Computed values

NaBa2Ni3O6 (C2/m)
functional: r²SCAN+U
single-crystal elastic constant C44: 39.1 GPa
single-crystal elastic constant C55: 32.4 GPa
single-crystal elastic constant C66: 32.7 GPa
single-crystal elastic constant C15: -2.7 GPa
single-crystal elastic constant C25: -2.9 GPa
single-crystal elastic constant C35: 1.8 GPa

Mg2FeCuGa4 (Amm2)
functional: r2SCAN meta-GGA
single-crystal elastic constant C11: 122 GPa
single-crystal elastic constant C12: 68.5 GPa
single-crystal elastic constant C13: 65.1 GPa
single-crystal elastic constant C22: 139 GPa
single-crystal elastic constant C23: 40.7 GPa
single-crystal elastic constant C33: 138 GPa

hexagonal SrIr6Si4 (P-6m2)
functional: r2SCAN meta-GGA
single-crystal elastic constant C11: 392 GPa
single-crystal elastic constant C12: 155 GPa
single-crystal elastic constant C13: 175 GPa
single-crystal elastic constant C33: 368 GPa
single-crystal elastic constant C44: 116 GPa

monoclinic Ti8In2Sb (C2/m)
functional: r2SCAN meta-GGA
single-crystal elastic constant C46: 11.4 GPa